[HSE06] amorphous Al2MgO4, hydrogen substituting for oxygen, average over sites (remark: this method missed its lab check; a learned potential made the glass; only 2 of 6 sites gave a value): E_vert(0→-1) referenced to the valence band maximum = 5.79 eV, vertical defect level below Ec, charge state 0 to -1 = -0.61 eV
[r2SCAN] Mn3Pd5 [Cmmm, orthorhombic]: mean atomic volume = 14.8 Å^3/atom
[r2SCAN] CsMnO4 [Pnma, orthorhombic]: low-frequency dielectric constant = 5.7
[r2SCAN] Zr3Au2Al [Fd-3m, cubic]: B0 = 132 GPa